First-principles data

When Ga7AlP8 in F-43m is calculated with HSE, the net moment per formula unit is 0.00 μB.
When cubic Ag2As2O7 in Fd-3m, #227 is calculated with r²SCAN, the net moment per formula unit is 0.00 μB.